chalcopyrite ZnSiAs2 / AFQMC on cohesion (with the RPA's size correction) / cohesive energy by AFQMC 3.27 eV per atom / share of the cohesive energy that comes from correlation 51 %
rhombohedral K2Na2ZnP2 (R-3m) / AFQMC on cohesion (with the RPA's size correction) / cohesive energy by AFQMC 2.19 eV per atom / share of the cohesive energy that comes from correlation 51 %